{"formula": "tetragonal ZrH₂(101) grown on rock-salt LiF(100)", "xc": "r2SCAN+rVV10", "remark": "this method failed a lab check: work of separation", "work of separation [J/m²]": 0.446}
{"formula": "orthorhombic hafnium niobium germanide HfNbGe", "sg": "Pnma, #62", "xc": "r2SCAN", "shear modulus [GPa]": 94, "Young's modulus [GPa]": 237}